Simulation summary

Crystal	Space group	Method	Result
CaF2-type CoSi$_2$	-	AM05	cell volume V 150.3 Å³; number of formula units Z 4
NiPd2Cu	P4/mmm	r²SCAN	cell volume V 52.36 Å³; number of formula units Z 1; volume per atom 13.09 Å³
Al$_3$BGaP$_5$	R3m, #160	HSE06	cell volume V (hexagonal axes) 561.6 Å³; number of formula units Z 3
Lu$_2$NiPtSb$_2$	R3m, #160	PBEsol	cell volume V (hexagonal axes) 378.1 Å³; number of formula units Z 3; volume per atom 21.01 Å³
V3Mn4Ga	Im-3m	BEEF-vdW	cell volume V (Z = 2) 195.7 Å³
O$_6$SrTa$_2$	P-31m, #162	MS0	cell volume V 130.9 Å³; number of formula units Z 1
CaCd$_2$O$_4$Zn	P1, #1	MACE-MPA-0 (machine-learned potential)	cell volume V (Z = 2) 255.0 Å³
Ba2AgAuO4	C2/m	B1WC	cell volume V 276.9 Å³; number of formula units Z 2; volume per atom 17.31 Å³
InGa3Se5	C2	r2SCAN+rVV10	cell volume V 943.2 Å³; number of atoms in the cell 36; volume per atom 26.20 Å³
AlGaS$_4$Sr	P4/nbm, #125	r2SCAN0	cell volume V 330.4 Å³; number of atoms in the cell 14
PbNbS3	Pm-3m	PET-MAD-S 1.6 (machine-learned potential)	cell volume V 113.9 Å³; number of formula units Z 1
InPt$_2$Tl	P-6m2, #187	r²SCAN	cell volume V (Z = 1) 84.08 Å³; volume per atom 21.02 Å³